Calculated properties

r2SCAN+U+rVV10 gives SrCoI4 in I4_1/a, no. 88 a unit cell volume of 899.5 Å³ and a number of formula units Z of 4. MACE-MPA-0 (machine-learned potential) gives Ge3Si in P3m1 a conventional cell volume of 181.3 Å³, a number of formula units Z of 2 and a volume per atom of 22.67 Å³. PBEsol predicts that SnCuPF in P4/mmm, no. 123 has a unit cell volume of 67.65 Å³, a number of atoms in the cell of 4 and a volume per atom of 16.91 Å³. r²SCAN predicts that NbRh5In4 in P4/mmm, no. 123 has a conventional cell volume of 163.4 Å³ and a number of formula units Z of 1. r2SCAN+rVV10 predicts that RbAuSe in Cmcm, no. 63 has a volume of the conventional unit cell of 375.1 Å³, a number of atoms in the cell of 12 and a volume per atom of 31.26 Å³. r²SCAN gives MoRuSi in Pnma a unit cell volume (12 atoms) of 167.2 Å³. PET-OMat-S (machine-learned potential) predicts that MgZn7Si4 in P-43m, no. 215 has a cell volume V (12 atoms) of 212.7 Å³. r²SCAN predicts that Ta2SiC in P4/mmm, no. 123 has a unit-cell volume of 55.93 Å³ and a number of formula units Z of 1. r2SCAN+rVV10 gives CaPbCl4 in C2/m, no. 12 a cell volume V of 348.7 Å³, a number of formula units Z of 2 and a volume per atom of 29.06 Å³. r²SCAN predicts that ScAl18N17 in P3m1, no. 156 has a unit-cell volume of 396.7 Å³ and a number of atoms in the cell of 36. HSE06 gives Sc2HfPt3 in Immm a unit-cell volume (Z = 2) of 223.4 Å³. r²SCAN predicts that TiCd in P4/nmm, no. 129 has a cell volume V of 74.96 Å³, a number of atoms in the cell of 4 and a volume per atom of 18.74 Å³. PET-OMAD-S (machine-learned potential) predicts that LiAs (lithium monoarsenide) in P6_3/mmc, no. 194 has a cell volume (Z = 2) of 63.76 Å³. MACE-MPA-0 (machine-learned potential) predicts that NaMgPO3 in Cmcm, no. 63 has a volume of the conventional unit cell of 306.5 Å³ and a number of formula units Z of 4. PBEsol predicts that TiMoNiAl5 in P2, no. 3 has a volume of the unit cell (8 atoms) of 115.7 Å³. r²SCAN gives Ag31Pb2Cu16O4(PO4)15 in P1, no. 1 a volume of the conventional unit cell of 1659 Å³, a number of formula units Z of 1 and a volume per atom of 12.96 Å³.